First-principles data

When Ga6AuLa [P4/mmm, No. 123] is calculated with HSE12s, the average volume per atom is 19.9 Å³/atom.

We ran HSE06 on Ta6Ti2Zr [C2/m, No. 12] and found that its average volume per atom is 18.4 Å³/atom.

We ran r2SCAN on Ga3ZnZr4 [Pmm2, No. 25] and found that its average volume per atom is 19.2 Å³/atom.

We ran r2SCAN on PbGd12In3O24 [R-3] and found that its average volume per atom is 15.3 Å³/atom.

When YRhCu4 [F-43m] is calculated with r2SCAN, the average volume per atom is 14.1 Å³/atom.

We ran r2SCAN on Mg6NPAs2 [Fm-3m, No. 225] and found that its average volume per atom is 18.0 Å³/atom.

We ran r²SCAN+rVV10 on EuKFr2Br6 [Fm-3m, No. 225] and found that its average volume per atom is 40.7 Å³/atom.

When Sn3Si2GeN8 [Cm] (at 10 GPa) is calculated with PET-OMAD-S (machine-learned potential), the average volume per atom is 10.5 Å³/atom.

We ran r²SCAN+rVV10 on C13H9ClOS [P2_1, No. 4] and found that its average volume per atom is 10.8 Å³/atom.

When UTl2O6 [P321, No. 150] is calculated with r2SCAN, the average volume per atom is 14.6 Å³/atom.

When In2Zr6S [Fm-3m, No. 225] is calculated with r2SCAN, the average volume per atom is 22.4 Å³/atom.

We ran r²SCAN+rVV10 on C12H19Cl3O2 [P21] and found that its average volume per atom is 9.5 Å³/atom.

We ran r²SCAN+D4 on Ta4TeSe4S3 [R3m] and found that its average volume per atom is 22.7 Å³/atom.

When SnHfFe2 [Fm-3m, No. 225] is calculated with r2SCAN, the average volume per atom is 15.6 Å³/atom.

We ran PBEsol on NaAg2InCl6 [R3] (-4.5% biaxial strain in the (0001) plane) and found that its average volume per atom is 22.9 Å³/atom.

We ran PET-OMat-S (machine-learned potential) on CrNi2Al [Fm-3m] and found that its average volume per atom is 12.0 Å³/atom.